Computed values

- CdZn2S3 (Cc), In on Cd's site, in the growth that favours it most: r²SCAN with HSE06 band edges (remark: further charges may be stable) E<sub>form</sub> at the VBM (q = +1) -1.65 eV, E<sub>form</sub> at the VBM (q = -1) 4.04 eV
- alpha-B (#166), substitutional C atom, Wyckoff position 18h (0.12, 0.88, 0.39), at the chemical potential limit most favourable to the defect: r²SCAN with HSE06 band edges (remark: further charges may be stable) E<sub>form</sub> at the VBM (q = +1) 1.18 eV, E<sub>form</sub> at the VBM (q = 0) 2.95 eV
- Be<sub>2</sub>SeS (#122), Be-site Al, growth conditions most conducive to defect formation: r²SCAN with HSE06 band edges E<sub>form</sub> at the VBM (q = +1) -1.61 eV, E<sub>form</sub> at the VBM (q = -1) 5.63 eV
- CuP2Se (Pbca), F on Se's site, in the growth that favours it most: r²SCAN+rVV10 with HSE06 band edges E<sub>form</sub> at the VBM (q = +1) 1.43 eV, E<sub>form</sub> at the VBM (q = -1) 2.35 eV